Simulation summary

Calculations on Y2CuN (Cmcm) with DFT-r2SCAN yield an elastic constant (C11) of 172 GPa, an elastic constant (C12) of 61.6 GPa, an elastic constant (C13) of 56.1 GPa, an elastic constant (C22) of 158 GPa, an elastic constant (C23) of 58.9 GPa and an elastic constant (C33) of 215 GPa.
Calculations on LaZnB5O10 (P21/c) with DFT-r2SCAN yield an elastic constant (C11) of 226 GPa, an elastic constant (C12) of 109 GPa, an elastic constant (C13) of 137 GPa, an elastic constant (C22) of 263 GPa, an elastic constant (C23) of 122 GPa and an elastic constant (C33) of 238 GPa.
With r2SCAN+rVV10, we obtain for C6H4BO2Cl (C2/c) an elastic constant (C46) of 0.8 GPa.
With DFT-r2SCAN, we obtain for Y3Co2In (P4/mmm) an elastic constant (C11) of 128 GPa, an elastic constant (C12) of 28.6 GPa, an elastic constant (C13) of 48.6 GPa, an elastic constant (C33) of 117 GPa, an elastic constant (C44) of 48.7 GPa and an elastic constant (C66) of 45.7 GPa.
Calculations on ZrV3O9 (Cc, no. 9) with r2SCAN+U and HSE06 yield an elastic constant (C11) of 55.0 GPa, an elastic constant (C12) of 20.9 GPa, an elastic constant (C13) of 10.5 GPa, an elastic constant (C22) of 77.2 GPa, an elastic constant (C23) of 33.3 GPa and an elastic constant (C33) of 65.0 GPa.
Calculations on Ba2LaF6 (Immm, no. 71) with DFT-r2SCAN yield an elastic constant (C44) of 32.6 GPa, an elastic constant (C55) of 23.7 GPa and an elastic constant (C66) of 31.2 GPa.
With r2SCAN+U, we obtain for MnO2 (Fd-3m) an elastic constant (C11) of 185 GPa, an elastic constant (C12) of 75.9 GPa and an elastic constant (C44) of 94.0 GPa.
Calculations on La8Si5Sb (I-4, no. 82) with DFT-r2SCAN yield an elastic constant (C16) of 2.6 GPa.
With DFT-r2SCAN, we obtain for MoRhP (Pnma, no. 62) an elastic constant (C44) of 116 GPa, an elastic constant (C55) of 91.3 GPa and an elastic constant (C66) of 167 GPa.
Calculations on NiRhPdPt (I-4m2, no. 119) with DFT-r2SCAN yield an elastic constant (C11) of 296 GPa, an elastic constant (C12) of 192 GPa, an elastic constant (C13) of 177 GPa, an elastic constant (C33) of 311 GPa, an elastic constant (C44) of 125 GPa and an elastic constant (C66) of 137 GPa.
Calculations on Ag2In2TeS3 (C2, no. 5) with r2SCAN+rVV10 yield an elastic constant (C44) of 17.6 GPa, an elastic constant (C55) of 12.4 GPa, an elastic constant (C66) of 20.7 GPa, an elastic constant (C15) of -6.9 GPa, an elastic constant (C25) of 0.1 GPa and an elastic constant (C35) of 4.8 GPa.
With DFT-r2SCAN, we obtain for In2Al4O9 (P-3c1, no. 165) an elastic constant (C11) of 408 GPa, an elastic constant (C12) of 171 GPa, an elastic constant (C13) of 119 GPa, an elastic constant (C33) of 384 GPa, an elastic constant (C44) of 92.2 GPa and an elastic constant (C14) of 22.2 GPa.
Calculations on MnSi (manganese monosilicide) (P2_1/c, no. 14) with DFT-r2SCAN yield an elastic constant (C46) of 0.3 GPa.
Calculations on LaZr2F11 (Ibam, no. 72) with DFT-r2SCAN yield an elastic constant (C44) of 41.1 GPa, an elastic constant (C55) of 46.7 GPa and an elastic constant (C66) of 60.0 GPa.
With DFT-r2SCAN, we obtain for CaYCu4 (Imm2, no. 44) an elastic constant (C11) of 122 GPa, an elastic constant (C12) of 57.1 GPa, an elastic constant (C13) of 76.1 GPa, an elastic constant (C22) of 92.3 GPa, an elastic constant (C23) of 47.2 GPa and an elastic constant (C33) of 113 GPa.
Calculations on Be3(PO4)2·2H2O (C2/c) with DFT-r2SCAN yield an elastic constant (C11) of 119 GPa, an elastic constant (C12) of 19.1 GPa, an elastic constant (C13) of 48.0 GPa, an elastic constant (C22) of 139 GPa, an elastic constant (C23) of 15.5 GPa and an elastic constant (C33) of 145 GPa.
Calculations on LaPd4In3 (R-3m, no. 166) with DFT-r2SCAN yield an elastic constant (C11) of 157 GPa, an elastic constant (C12) of 99.5 GPa, an elastic constant (C13) of 71.7 GPa, an elastic constant (C33) of 106 GPa, an elastic constant (C44) of 26.0 GPa and an elastic constant (C14) of -5.6 GPa.
Calculations on CsAu(SeO4)2 (C2/m, no. 12) with DFT-r2SCAN yield an elastic constant (C44) of 12.7 GPa, an elastic constant (C55) of 8.6 GPa, an elastic constant (C66) of 14.2 GPa, an elastic constant (C15) of 0.5 GPa, an elastic constant (C25) of 7.3 GPa and an elastic constant (C35) of 2.4 GPa.
Calculations on GdPdTl (P-62m, no. 189) with DFT-r2SCAN yield an elastic constant (C11) of 131 GPa, an elastic constant (C12) of 73.9 GPa, an elastic constant (C13) of 75.7 GPa, an elastic constant (C33) of 100 GPa and an elastic constant (C44) of 43.6 GPa.
Calculations on Sr2VO(AsO4)2 (Cc) with r2SCAN+U yield an elastic constant (C11) of 190 GPa, an elastic constant (C12) of 56.8 GPa, an elastic constant (C13) of 72.1 GPa, an elastic constant (C22) of 195 GPa, an elastic constant (C23) of 60.2 GPa and an elastic constant (C33) of 113 GPa.
With r2SCAN+rVV10 and r2SCAN, we obtain for MgCd4Se5 (R3m, no. 160) an elastic constant (C11) of 78.2 GPa, an elastic constant (C12) of 43.2 GPa, an elastic constant (C13) of 38.5 GPa, an elastic constant (C33) of 82.9 GPa, an elastic constant (C44) of 12.8 GPa and an elastic constant (C14) of -6.6 GPa.
With DFT-r2SCAN, we obtain for FeSi3 (P2_1/m, no. 11) an elastic constant (C46) of -13.5 GPa.
Calculations on Ru6ZnAl5 (Immm, no. 71) with DFT-r2SCAN yield an elastic constant (C44) of 140 GPa, an elastic constant (C55) of 80.3 GPa and an elastic constant (C66) of 140 GPa.
Calculations on BiOsSe (P21/c) with DFT-r2SCAN yield an elastic constant (C46) of -22.7 GPa.
With DFT-r2SCAN, we obtain for SrCa2Au3 (P4/mmm, no. 123) an elastic constant (C11) of 76.1 GPa, an elastic constant (C12) of 37.8 GPa, an elastic constant (C13) of 38.6 GPa, an elastic constant (C33) of 80.7 GPa, an elastic constant (C44) of 22.3 GPa and an elastic constant (C66) of 22.2 GPa.
Calculations on BaMg3Ga (P21/m) with DFT-r2SCAN yield an elastic constant (C46) of -1.9 GPa.
Calculations on La4Pt3Ag (Pmm2, no. 25) with DFT-r2SCAN yield an elastic constant (C44) of 28.9 GPa, an elastic constant (C55) of 11.6 GPa and an elastic constant (C66) of 24.6 GPa.
Calculations on ZrRhBi (F-43m) with DFT-r2SCAN yield an elastic constant (C11) of 214 GPa, an elastic constant (C12) of 95.0 GPa and an elastic constant (C44) of 55.5 GPa.
With DFT-r2SCAN, we obtain for Ca2Ag3Au2 (C2/m, no. 12) an elastic constant (C11) of 98.5 GPa, an elastic constant (C12) of 55.6 GPa, an elastic constant (C13) of 47.6 GPa, an elastic constant (C22) of 84.7 GPa, an elastic constant (C23) of 60.6 GPa and an elastic constant (C33) of 94.2 GPa.
Calculations on C12H9GdN2O8 (Cc, no. 9) with r2SCAN+rVV10 yield an elastic constant (C46) of -4.3 GPa.
With DFT-r2SCAN, we obtain for Nb3GaC (Cmcm) an elastic constant (C44) of 107 GPa, an elastic constant (C55) of 124 GPa and an elastic constant (C66) of 155 GPa.
With DFT-r2SCAN, we obtain for Ta5Cr (C2/m) an elastic constant (C11) of 281 GPa, an elastic constant (C12) of 163 GPa, an elastic constant (C13) of 161 GPa, an elastic constant (C22) of 272 GPa, an elastic constant (C23) of 164 GPa and an elastic constant (C33) of 290 GPa.